Simulation summary

1. Hf3CSb (Cmcm): r2SCAN meta-GGA lightness in the CIE L*a*b* color space 74, a* value 1, colour coordinate b* 7, C*_ab 7
2. PrAsS (Pnma), holes: r²SCAN + spin-orbit coupling (remark: The undoped crystal's own electrons and holes change the coefficient by 10 μV/K or more up to 10¹⁸ per cm³ at 300 K, up to 10¹⁹ at 600 K and up to 10²⁰ at 900 K, and the second set's often at heavier doping and lower temperature too. Those values, of which some even have their sign reversed, hang on the gap, and on giving electrons and holes the same relaxation time. r2SCAN usually makes a gap too narrow. In the DFT code and without spin-orbit coupling, HSE06 gives these bands a gap of 0.05 eV) maximum power factor per unit relaxation time (PF/τ) at 300 K 10 ×10¹⁰ W/(m K² s), maximum power factor per unit relaxation time (PF/τ) at 600 K 18 ×10¹⁰ W/(m K² s), maximum power factor per unit relaxation time (PF/τ) at 900 K 28 ×10¹⁰ W/(m K² s)
3. HfZr2S6 (C2/m): MACE-MPA-0+D3(BJ) (machine-learned potential) Hill-averaged shear modulus G_H 24.81 GPa, Young's modulus (Voigt–Reuss–Hill average) 63.50 GPa, isotropic Poisson ratio (VRH) 0.280
4. LiBO2 (I-42d), Si on B's site: DD-RSH-CAM (remark: further charges may be stable) (+/−) thermodynamic transition level above the valence band edge 8.96 eV, (+/−) thermodynamic transition level below the conduction band edge 2.73 eV, (−/2−) thermodynamic transition level above the valence band edge 10.50 eV, (−/2−) thermodynamic transition level below the conduction band edge 1.19 eV, (2−/3−) thermodynamic transition level above the valence band edge 10.76 eV, (2−/3−) thermodynamic transition level below the conduction band edge 0.93 eV
5. BiPtSe (P213): r2SCAN meta-GGA ΔE_f -0.4 eV/atom
6. Sc4Co2NiGa (R-3m): r²SCAN + spin-orbit coupling magnetocrystalline anisotropy coefficient 0.026 MJ/m³, magnetocrystalline anisotropy (MCA) 0.0072 meV per magnetic atom, magnetic polarization J (spin only) 0.16 T
7. Rb4PdAs2S8 (P-1): r²SCAN+rVV10 mean net atomic charge of Rb from Bader analysis 0.83 e, mean net atomic charge of Pd from Bader analysis 0.36 e, mean net atomic charge of As from Bader analysis 1.18 e, mean net atomic charge of S from Bader analysis -0.76 e
8. MgCdZn2Te4 (I-42m): r²SCAN+rVV10 and r²SCAN α_e 0.349, polaron binding energy for electrons 8.8 meV, conduction-band polaron mass 0.14 m_e, Fröhlich polaron coupling constant for holes 0.687, binding energy of the hole polaron 17 meV
9. Rb2CdBr2Cl2 (I4/mmm): r²SCAN+rVV10 DOS effective mass m_d* of the conduction band 0.47 m_e, effective DOS N_c (T = 300 K) 8.1e+18 cm^-3, gap to the next-higher conduction band 2.14 eV, effective hole mass 3.2 m_e, valence-band density-of-states effective mass 17 m_e, effective density of states in the valence band at 300 K 1.8e+21 cm^-3
10. TiMoS3Te (P3m1): r²SCAN+D3(BJ) density of states N(E) averaged over approximately E_F ± 0.4 eV 0.382 states/eV per atom
11. RbKReF6 (P-31c): r2SCAN meta-GGA in-plane (ab) electron effective mass 48 m_e
12. Pd3TeSe (R3): HSE06 hybrid DFT density of states N(E) averaged over approximately E_F ± 0.4 eV 0.285 states/eV per atom, highest Γ-point phonon frequency of the simulation cell 211.6 cm-1, enthalpy of mixing ΔH_mix from the R32 end members Pd3Te2 and Pd3Se2 -1.779 meV/atom
13. BaPd4Bi12 (Im-3): r²SCAN+rVV10 interband ε_2 at 3 eV 13, interband ε_2 at 5 eV 5.1
14. SrRhPtGe2 (P4/nmm): r2SCAN meta-GGA unscreened Drude plasma energy 4.06 eV, lowest unscreened intraband plasma energy over electric-field directions 2.90 eV, lowest-energy plasmon 13.41 eV, plasmonic figure of merit −ε′/ε″ at 633 nm 0.54, solar-weighted absorptance of an optically thick sample 39 %, luminous transmittance T_lum for a 10 nm thin film 32 %
15. CuInSeS (Cc), point defect In_Cu, at the allowed chemical potentials that minimize its formation energy: r²SCAN with HSE06 band edges energy of formation for net charge +2 with the electron chemical potential at the VBM -0.52 eV, energy of formation for net charge +1 with the electron chemical potential at the VBM 0.44 eV, energy of formation for net charge 0 with the electron chemical potential at the VBM 1.44 eV
16. FrMnAlF6 (Imma): HSE06 hybrid DFT maximum absolute site-projected moment within Mn spheres 4.24 Bohr magnetons
17. β-MgH2 (Pa-3): TASK theoretical difference between the minimum direct gap and the fundamental gap with the TASK functional 0.56 eV
18. GdNi2P2 (I4/mmm): PBEsol+DMFT at 600 K with a fixed double counting, paramagnetic band gap of the paramagnetic state from DMFT 0.0 eV, DMFT mass enhancement 1.18, DMFT Sommerfeld coefficient C_el/T per formula unit 4.6 mJ/(mol K²), largest DMFT instantaneous local moment m_inst along the spin quantisation axis 0.97 Bohr magnetons, maximum persistent local magnetic moment along one axis in the paramagnetic state (DMFT) 0.03 Bohr magnetons
19. LaCmPo6 (Amm2): r²SCAN+rVV10 cell volume per atom 35 A^3/atom
20. NiPt4Au (P4/mmm): r2SCAN meta-GGA (remark: metallic, and in good metals electrons carry most of the heat) B/G 3.49, longitudinal elastic wave velocity (v_l) 4.11 km s⁻¹, shear-wave speed c_s 1.87 km s⁻¹, average speed of sound 2.11 km s⁻¹, Debye characteristic temperature 255 K, amorphous limit of the lattice thermal conductivity 0.72 W/(m K)
21. CoGa(BO3)2 (R-3), T = 300 K: r²SCAN+U 3rd-order/2nd-order force ratio in percent for thermal displacements with classical statistics 12, 100 × τ_4ph⁻¹/τ_total⁻¹ for heat-carrying modes 2, tunnelling contribution as a percentage of thermal conductivity 1
22. Mg2Si (Fm-3m): HSE06 hybrid DFT theoretical smallest direct gap 2.57 eV; vs lab value: smallest direct gap 2.17 eV
23. TaSi15C16 (010) surface (Cm): r2SCAN meta-GGA surface energy γ 2.5 J/m2
24. Rh3Ag (Cmmm): DFT-LDA ΔE_f 0.3 eV/atom
25. Y2Co3Ni (R-3m): r2SCAN meta-GGA (ρλ)_max (worst transport axis) 38.3 ×10⁻¹⁶ Ω m², spin polarisation of the current 30 %
26. W5N6 (P63/mcm), (N_W + W_N) defect complex, charge: 0: r2SCAN meta-GGA (remark: ends as another defect, in which an exchanged atom lies far from the site that it was given) defect formation energy E_form of a closely spaced antisite pair 7.04 eV
27. SnGe2N4 (Fd-3m): r2SCAN meta-GGA effective mass of electrons 0.16 m_e
28. CsVO3 (Pbcm): DFT-LDA ΔE_f -2.6 eV/atom
29. Li2CdBr4 (P-42m): TASK hole conductivity effective mass (directional harmonic mean) 1.556 m_e
30. CuInTe2(110) (I-42d)/CdSe(110) (F-43m): r²SCAN+rVV10 with dielectric-dependent hybrid r²SCAN band edges valence band lineup (film measured from the substrate) 1.35 eV
31. cubic Laves phase TiCr2: HSEsol theoretical VBM–CBM gap 0.0 eV
32. MnPtZnGa (I-4m2): r2SCAN meta-GGA reflection dip wavelength λ_dip 720 nm, R_min at the reflectivity dip 51 %